DFT results

Formula & Space group & Functional & Remark & Result \\
\hline
RbHg4P2Bi & R-3m & r²SCAN & - & volume of the unit cell (hexagonal axes, Z = 3) 692.9 Å³; volume per atom 28.87 Å³ \\
Mn4Ni2In & P4/mmm & r²SCAN & - & volume of the unit cell 107.9 Å³; number of formula units Z 1 \\
LaZnAl$_3$ & I4mm & r²SCAN & - & volume of the unit cell 203.0 Å³; number of atoms in the cell 10 \\
KYbSiS4 & P21 & revPBE+D3 & - & volume of the unit cell 325.5 Å³; number of formula units Z 2 \\
Pd$_4$Au & Immm & r²SCAN & - & volume of the unit cell (Z = 2) 154.6 Å³ \\
Na3LuO2F2 & R-3m & r²SCAN & - & volume of the unit cell (hexagonal axes) 303.8 Å³; number of atoms in the cell 24 \\
CaPtBi$_2$ & P4/nmm & r2SCAN+rVV10 & - & volume of the unit cell (8 atoms) 206.1 Å³ \\
wurtzite ZnTe & P6$_3$mc & MACE-MPA-0 (machine-learned potential) & - & volume of the unit cell (Z = 2) 119.7 Å³ \\
In$_2$PAs & R3m & GFN1-xTB (tight binding) & - & volume of the unit cell (hexagonal axes) 654.4 Å³; number of formula units Z 6; volume per atom 27.27 Å³ \\
SrCaSn2O6 & P4/mmm & CHGNet 0.3.0 (machine-learned potential) & - & volume of the unit cell 137.1 Å³; number of formula units Z 1 \\
LiPuZrSe$_4$ & Imma & r2SCAN+rVV10 & - & volume of the unit cell 749.8 Å³; number of atoms in the cell 28; volume per atom 26.78 Å³ \\
GaClF$_2$ & P42$_1$2 & HSE06+D3 & - & volume of the unit cell (8 atoms) 140.6 Å³ \\
Ti$_3$Ni$_3$Ge$_2$Si & P-62m & r²SCAN & - & volume of the unit cell (9 atoms) 120.8 Å³ \\
C$_{12}$H$_{10}$Cl$_2$ZnN$_2$O$_4$ & P-1 & HSE06+D3 & - & volume of the unit cell (31 atoms) 325.6 Å³; volume per atom 10.50 Å³ \\
Cs$_2$NaNbF$_6$ & Fm-3m & r²SCAN & - & volume of the unit cell (Z = 4) 701.2 Å³ \\
ZnInAsSe & Pca2$_1$ & r²SCAN & - & volume of the unit cell (16 atoms) 409.3 Å³ \\
Pb2SnSe3 & Immm & GGA-PBEsol & - & volume of the unit cell 332.7 Å³; number of atoms in the cell 12 \\
Ti9Te16 & P2/m & r2SCAN+rVV10 & - & volume of the unit cell (Z = 1) 660.0 Å³; volume per atom 26.40 Å³ \\
In$_4$Sn$_3$ & R-3m & PET-OMat-S (machine-learned potential) & doubtful: it relaxed to a cell whose proportions differ from the given one's by over 8% & volume of the unit cell (hexagonal axes) 613.8 Å³; number of atoms in the cell 21 \\
Pb$_2$Hg$_3$SnS$_6$ & P3m1 & PET-OMat-S (machine-learned potential) & - & volume of the unit cell (12 atoms) 287.3 Å³; volume per atom 23.95 Å³ \\
Mn$_2$AgZn$_9$ & P4/mmm & r²SCAN & - & volume of the unit cell 170.6 Å³; number of formula units Z 1; volume per atom 14.22 Å³ \\
Sr2NiPdB2N2 & P-4m2 & GGA-PBEsol & - & volume of the unit cell (8 atoms) 108.9 Å³; volume per atom 13.61 Å³ \\
tetragonal BaTiO$_3$ & - & r2SCAN+SOC & - & volume of the unit cell (5 atoms) 64.90 Å³; volume per atom 12.98 Å³ \\
Na5AuI4 & I4/mmm & r²SCAN & - & volume of the unit cell 648.0 Å³; number of atoms in the cell 20; volume per atom 32.40 Å³ \\